Computed values

compound; space group; functional; unit cell volume (Z = 2) [Å³]
Mn-Al compound Mn₃Al₅; I4/mmm; DFT (r2SCAN); 225.4